Calculated properties

Task: estimate the a dielectric-dependent hybrid + SOC result for the β-Ga1.5In0.5O3/β-Al1.25In0.5Ga0.25O3 heterojunction on β-Al1.25In0.5Ga0.25O3(010) (remark: this method failed a lab check: barrier for holes).
Answer: hole barrier from the first layer into the second 0.222 eV

Q: What does a dielectric-dependent hybrid + SOC give for the β-Ga0.5Al1.5O3/β-Ga2O3 heterojunction on β-Al0.5Ga1.5O3(010) (remark: this method failed a lab check: barrier for holes)?
A: The hole barrier from the first layer into the second is -0.135 eV.

Q: What does HSE06 + SOC give for the Ga0.625Al0.375N/In0.0625Al0.6875Ga0.25N heterojunction on AlN(0001) (remark: this method failed a lab check: barrier for holes)?
A: The hole barrier from the first layer into the second is 0.012 eV.

Task: estimate the a dielectric-dependent hybrid + SOC result for SrZrO3/PbZrO3 on BiSc0.25In0.75O3(001).
Answer: hole barrier from the first layer into the second -1.327 eV, computed first layer's gap 5.915 eV and computed second layer's gap 3.494 eV